Simulation summary

DFT (PBEsol) gives monoclinic Mn4TiTaB2 (C2/m) (2:2 superlattice) an average distance between Ta and its 15 nearest neighbours of 2.668 angstrom and an average distance between Ti and its 15 nearest neighbours of 2.656 angstrom.